DFT results

Within PBEsol+DMFT, WNbO4 (space group Imm2) is found to have a Sommerfeld coefficient γ of 4.092 mJ/(mol K²).

trigonal Mo2VS3Se3 (space group P3m1) was studied in PBEsol+DMFT, where its Sommerfeld coefficient γ equals 18.972 mJ/(mol K²).

hexagonal Ti4C2AsSe (space group P-6m2) was studied in PBEsol+DMFT, where its Sommerfeld coefficient γ equals 8.944 mJ/(mol K²).

orthorhombic Cu5Pt6Hf (space group Cmmm) was studied in DFT (r2SCAN), where its energy above hull (E_hull) equals 32 meV/atom, its E_coh equals 5.46 eV/atom, its density of states at the Fermi level equals 0.35 per eV per atom, its bare linear specific-heat coefficient γb equals 10.0 mJ/(mol K²), its ρ equals 16.31 g cm⁻³ and its formation energy with SOC equals -0.446 eV/atom.